| Crystal | Space group | Method | Result |
|---|---|---|---|
| Mn3FePt4 intermetallic | P2/m, monoclinic | PET-OMat-S (machine-learned potential) | cell volume (8 atoms) 117.6 Å³ |
| Nb2Se3S | P3m1, trigonal | optB86b-vdW | unit cell volume 125.3 Å³; number of atoms in the cell 6 |
| RaCr2Bi2 intermetallic | I4/mmm, tetragonal | DFT (PBEsol) | volume of the unit cell 281.0 Å³; number of formula units Z 2 |
| gold gallium sulfide AuGaS2 | I-42d, tetragonal | PET-OMAD-S (machine-learned potential) | unit-cell volume 333.1 Å³; number of atoms in the cell 16 |
| tungsten phosphide WP2 | Cmc21, orthorhombic | DFT (PBE) | unit cell volume (12 atoms) 179.2 Å³ |
| Mg2SSe | R3m, rhombohedral | PBE+D3(BJ) | volume of the conventional unit cell (hexagonal axes) 295.2 Å³; number of formula units Z 3 |
| Ti2Fe2Rh2InAl | P-4m2, tetragonal | r2SCAN meta-GGA | cell volume V 110.3 Å³; number of formula units Z 1; volume per atom 13.79 Å³ |
| PtCuAl6 | P4/mmm | DFT (PBEsol) | volume of the conventional unit cell (8 atoms) 120.2 Å³ |
| ZrCoNiZn intermetallic | F-43m, cubic | r2SCAN meta-GGA | cell volume V 217.9 Å³; number of formula units Z 4; volume per atom 13.62 Å³ |
| Ni3Ga intermetallic | Pm-3m, cubic | OFR2 | unit-cell volume (4 atoms) 44.04 Å³; volume per atom 11.01 Å³ |
| tantalum nickel silicide TaNi2Si2 | I4/mmm, tetragonal | r2SCAN meta-GGA | volume of the unit cell (Z = 2) 126.5 Å³ |
| Ge3Sn3Se4Te2 | C2/m | DFT (PBEsol) | volume of the unit cell 616.5 Å³; number of atoms in the cell 24; volume per atom 25.69 Å³ |